{"formula": "monoclinic Y2MgZrO6", "sg": "P21/c, No. 14", "xc": "DFT-PBE", "unit cell volume [Å³]": 248.6, "number of formula units Z": 2}
{"formula": "monoclinic TaNb3O10", "sg": "Cm, No. 8", "xc": "DFT-PBEsol", "unit cell volume [Å³]": 385.0, "number of formula units Z": 2, "volume per atom [Å³]": 13.75}
{"formula": "hexagonal UNb4N5", "sg": "P63/mmc, No. 194", "xc": "DFT-r2SCAN", "unit cell volume (Z = 2) [Å³]": 227.6, "volume per atom [Å³]": 11.38}
{"formula": "tetragonal RhZn8Si7Sb16", "sg": "I-4, No. 82", "xc": "HSEsol", "unit cell volume [Å³]": 1706, "number of atoms in the cell": 64}
{"formula": "rhombohedral Ti2AlC", "sg": "R-3m, No. 166", "xc": "DFT-r2SCAN", "unit cell volume (hexagonal axes, Z = 3) [Å³]": 167.0}
{"formula": "La2ScZrSb4", "sg": "P2/m", "xc": "r2SCAN+rVV10", "unit cell volume [Å³]": 234.8, "number of formula units Z": 1, "volume per atom [Å³]": 29.35}
{"formula": "4H-germanium", "xc": "DFT-r2SCAN", "unit cell volume [Å³]": 182.7, "number of atoms in the cell": 8}
{"formula": "hexagonal Ti3V3GeSi2", "sg": "P-6, No. 174", "xc": "DFT-PBEsol", "unit cell volume (Z = 1) [Å³]": 128.6, "volume per atom [Å³]": 14.29}
{"formula": "monoclinic TaW2ReP4", "sg": "C2, No. 5", "xc": "DFT-PBEsol", "unit cell volume (16 atoms) [Å³]": 230.3}
{"formula": "chalcopyrite silver gallium sulfide", "sg": "I-42d, No. 122", "xc": "rVV10", "unit cell volume (16 atoms) [Å³]": 357.6}
{"formula": "rhombohedral La8MgCo6", "sg": "R-3, No. 148", "xc": "DFT-r2SCAN", "unit cell volume (hexagonal axes, Z = 3) [Å³]": 1181, "volume per atom [Å³]": 26.24}
{"formula": "monoclinic Mo4S5Se3", "sg": "Pm, No. 6", "xc": "PET-MAD-S 1.6+D3(BJ) (machine-learned potential)", "unit cell volume [Å³]": 227.1, "number of atoms in the cell": 12, "volume per atom [Å³]": 18.92}